Simulation summary

wolframite-type MnMoO4 (P2/c) by GW (G0W0 from r2SCAN) -> calculated E_gap 2.09 eV
Ca₂MgIr₃ (P6₃/mmc, no. 194) by r2SCAN -> magnetization M 0.08 μB/atom